Q: What does GGA-PBEsol give for trigonal CdCa$_{2}$O$_{3}$ (P-3m1)?
A: The lowest Γ-point phonon frequency excluding acoustic modes (imaginary reported as negative) is 106.8 cm^-1, the average high-frequency dielectric constant is 4.422, the zero-frequency electronic refractive index (directional average) is 2.103 and the optical birefringence (extraordinary minus ordinary) is -0.039.

Task: estimate the r²SCAN+rVV10 result for tetragonal ordered Rb$_{0.2}$K$_{0.8}$Br (I4/mmm).
Answer: DOS effective mass m$_{d}$* of the conduction band 0.38 m0, N$_{c}$ at 300 K 5.9e+18 cm⁻³, ΔE to next CB 0.58 eV, hole effective mass m$_{p}$* 3.6 m0, hole DOS effective mass 5.8 m0 and 300 K effective density of valence-band states N$_{V}$ 3.5e+20 cm⁻³